Formula; Space group; Method; Remark; Result
MnCu2AgSe4; Ama2, #40; r²SCAN; -; "unit cell volume 713.6 Å³; number of atoms in the cell 32; volume per atom 22.30 Å³"
NbSi5C6; P3m1; GFN1-xTB (tight binding); -; "unit cell volume 140.6 Å³; number of atoms in the cell 12"
Ga2BaO4; C2, #5; GGA-PBEsol; -; "unit cell volume (Z = 4) 436.4 Å³; volume per atom 15.58 Å³"
PtCo5Mn2; P4mm, #99; r²SCAN; doubtful: it relaxed to a cell whose proportions differ from the given one's by over 8%; unit cell volume (8 atoms) 98.06 Å³
CrN; P-6m2; GGA-PBEsol; -; unit cell volume (Z = 1) 15.68 Å³
Bi3Ni3Ti2; P2_1/m, #11; r2SCAN+rVV10; -; unit cell volume (16 atoms) 313.3 Å³
B2Al3As5; I-4m2, #119; GGA-PBEsol; -; unit cell volume (20 atoms) 376.5 Å³
SnSrP2; P2_12_12_1, #19; r2SCAN+rVV10; -; "unit cell volume 429.4 Å³; number of formula units Z 4"
NbAlB3; Cmcm; r²SCAN; -; "unit cell volume 190.4 Å³; number of formula units Z 4"
Hf3PbC; Cmcm; HSE12s; -; "unit cell volume 376.3 Å³; number of atoms in the cell 20"
AlLaO3; I4/mcm, #140; DFT-LDA; -; "unit cell volume 210.9 Å³; number of atoms in the cell 20"
B2 SnTe; -; r2SCAN+rVV10; -; unit cell volume (Z = 1) 57.30 Å³
Sn2SSe3; P3m1; PET-OMat-S+D3(BJ) (machine-learned potential); -; "unit cell volume 149.0 Å³; number of formula units Z 1"
tetragonal antiperovskite Li2HOCl; -; r2SCAN+D3(BJ); -; unit cell volume (Z = 1) 55.38 Å³
CuAg2SbSe4; I-4, #82; PET-MAD-S 1.6 (machine-learned potential); -; "unit cell volume 413.5 Å³; number of atoms in the cell 16"
WAl6O12; R-3, #148; SevenNet-0 (machine-learned potential); -; "unit cell volume (hexagonal axes) 529.3 Å³; number of formula units Z 3"
InCuAu; P6_3/mmc, #194; SevenNet-0 (machine-learned potential); -; unit cell volume (6 atoms) 104.0 Å³
Cs3H2F; Cmcm, #63; r²SCAN; -; unit cell volume (Z = 4) 724.4 Å³
AgRuF6; P-31c, #163; SevenNet-0 (machine-learned potential); -; "unit cell volume (Z = 2) 251.0 Å³; volume per atom 15.69 Å³"
Mn4NBr5; P-3m1, #164; r2SCAN+U+rVV10; -; "unit cell volume 466.2 Å³; number of atoms in the cell 20"
LaAgSb; P-6m2; PET-MAD-S 1.6 (machine-learned potential); -; "unit cell volume 81.47 Å³; number of atoms in the cell 3"
ordered InAs0.2Sb0.8; I-4, #82; AM05; -; "unit cell volume 671.3 Å³; number of atoms in the cell 20"
Zn5Ag3Ca2; P-4m2, #115; r²SCAN; -; "unit cell volume 196.8 Å³; number of formula units Z 1"
InCuGa2O4; P-6m2; GGA-PBEsol; -; "unit cell volume 94.60 Å³; number of formula units Z 1"
Sn2PtLaSi; I4mm, #107; PET-OMat-S (machine-learned potential); -; "unit cell volume (Z = 2) 232.8 Å³; volume per atom 23.28 Å³"
VF2; I4_1/amd, #141; r²SCAN; -; unit cell volume (24 atoms) 363.8 Å³
EuCuSBr; P4/nmm; GGA-PBEsol; -; "unit cell volume (8 atoms) 168.8 Å³; volume per atom 21.11 Å³"
HfSnSiO6; P2, #3; MACE-MPA-0 (machine-learned potential); -; unit cell volume (Z = 1) 182.0 Å³
ZrGeH3; Cmcm, #63; PET-OMat-S (machine-learned potential); -; "unit cell volume 207.9 Å³; number of formula units Z 4"
ZnMgSe2; R3m, #160; r²SCAN; -; "unit cell volume (hexagonal axes) 293.2 Å³; number of formula units Z 3; volume per atom 24.43 Å³"
Hf9Re4Fe; P63/mmc; r²SCAN; -; "unit cell volume 532.8 Å³; number of formula units Z 2"
Ga3In2Sb5; Imm2, #44; r²SCAN; -; "unit cell volume 625.5 Å³; number of formula units Z 2"